tetragonal Sc2O2Se (I4/mmm, No. 139)
functional: r²SCAN+rVV10
cell volume V: 147.0 Å³
number of atoms in the cell: 10
volume per atom: 14.70 Å³

tetragonal K2BaO (P4/nmm, No. 129)
functional: r2SCAN
cell volume V: 1178 Å³
number of atoms in the cell: 24
volume per atom: 49.07 Å³

TlCdFCl2 (P21/m)
functional: rVV10
cell volume V (Z = 2): 247.1 Å³

tetragonal TlPr4Te3 (I4/mmm, No. 139)
functional: r²SCAN+rVV10
cell volume V (Z = 2): 524.5 Å³
volume per atom: 32.78 Å³

tetragonal RhCo3Al4 (P4/mmm, No. 123)
functional: MACE-MPA-0 (machine-learned potential)
cell volume V (8 atoms): 96.70 Å³

orthorhombic Mo2Co3Al (Cmmm, No. 65)
functional: r2SCAN
cell volume V (12 atoms): 147.6 Å³
volume per atom: 12.30 Å³

spinel CdAl2O4 (Fd-3m, No. 227)
functional: r2SCAN
cell volume V: 587.4 Å³
number of atoms in the cell: 56
volume per atom: 10.49 Å³

Mn2RhTe6 (C2/m)
functional: r²SCAN+rVV10
cell volume V: 460.8 Å³
number of atoms in the cell: 18